Simulation summary

Within DFT-PBEsol, Zr2Ta2CN [P2/m] (remark: doubtful) is found to have a β angle of the conventional unit cell of 90.29 deg.